Calculated properties

With DFT-r2SCAN, we obtain for Ta4Ir5 [I4/mmm] (remark: doubtful: the cell's symmetry or starting geometry may have kept it from a lower structure) a formation energy of -0.6 eV per atom.

With DFT-r2SCAN, we obtain for Hf8C3N5 [Im-3m] (no spin) a formation energy of -1.7 eV per atom.

With DD-r2SCANH with spin-orbit coupling, we obtain for MgRh2S4 [Fd-3m] a calculated E_g of 1.9 eV.

Calculations on Cu4SiP8 [I41/a] with DFT-r2SCAN yield a band-gap shift per unit pressure of 16.1 meV/GPa, a calculated change in band gap per unit volumetric strain of -1.54 eV, a calculated rate of change of the minimum vertical gap with the natural logarithm of volume of 0.55 eV and a modulus of hydrostatic compression of 95.7 GPa.

Calculations on ScRh2Sn [P4/mmm] with DFT-r2SCAN yield a formation energy of -0.9 eV per atom.

Calculations on the point defect Al_Sn in TiSnO4 [I41md] with r2SCAN with HSE06 band edges yield a zero-phonon line (ZPL) for electron capture at q = 0 of 2.77 eV, a Franck–Condon relaxation energy on electron trapping by the 0 charge state of 1.07 eV, an avg. phonon energy (e⁻ capture at q = 0) of 57 meV, a lower bound to the Huang-Rhys S factor for electron capture at a centre in charge state 0 of 18.9, a classical activation energy for non-radiative electron capture by a centre of charge 0 of 0.67 eV and an emission peak energy for radiative electron capture in charge state 0 of 1.70 eV.

With r2SCAN+rVV10, we obtain for C5H4AgN2O6Re [P21/c] a formation energy of -0.6 eV per atom.

With r2SCAN+D3(BJ), we obtain for Hg3Zn3S4Te2 [Cm] a harmonic mean of the directional hole effective masses of 0.179 m0.

Calculations on Ba8PtIn2 [C2/m] with DFT-r2SCAN yield a net spin moment of 0.1 μ_B/atom.

Calculations on AuRhSnSe3 [Cmcm] with DFT-r2SCAN yield a density of states at the Fermi level of 0.37 per eV per atom.

Calculations on Sr4SbPO [I4mm] with DFT-r2SCAN (remark: signs depend on the cell's orientation) yield a d33 coefficient for second-harmonic generation of 5.65 pm/V and a d31 coefficient for second-harmonic generation of -4.26 pm/V.

With MACE-MPA-0 (machine-learned potential), we obtain for BaPtGaSnGe [Aem2] (1 + 1 superlattice) a G_H of 30.20 GPa, an isotropic Young's modulus in the Voigt–Reuss–Hill (VRH) scheme of 78.10 GPa, a Poisson's ratio (Hill) of 0.293, an isotropic aggregate V_P of 3.549 km s⁻¹, a speed of sound (shear waves, polycrystal) of 1.920 km s⁻¹ and a Debye temperature derived from elastic moduli of 221.0 K.

With r2SCAN+rVV10 with HSE06 band edges, we obtain for the I4/mcm AgAuF4(101)/P63/mmc BN(0001) interface a VBM of AgAuF4 relative to BN of -1.15 eV and a CBM of AgAuF4 relative to BN of -4.37 eV.

With DFT-r2SCAN, we obtain for NiRuRh6 [P4/mmm] a ħω_p of 5.44 eV, a root-mean-square Fermi velocity of 3.84 ×10⁵ m/s, a λ × ρ_0 of 7.14 ×10⁻¹⁶ Ω m², a minimum plasma frequency of 5.04 eV, a ħω_p (max) of 5.62 eV and a ρ_0λ along the best axis of 6.69 ×10⁻¹⁶ Ω m².

Calculations on MgTcBr6 [P-31m] with r2SCAN+rVV10 yield an effective mass of electrons of 7.30 m0.

With r2SCAN+rVV10 with HSE06 band edges, we obtain for the VN(100)/h-BN monolayer junction an n-type Schottky barrier of 2.428 eV and a p-type Schottky barrier of 3.192 eV.